Computed values

Formula; Symmetry; Theory; avg. Bader vol. (K) [Å³]; avg. Bader vol. (Cl) [Å³]; avg. Bader vol. (F) [Å³]
K3ClF6; P21/c; DFT-r2SCAN; 20.5; 15.7; 17.2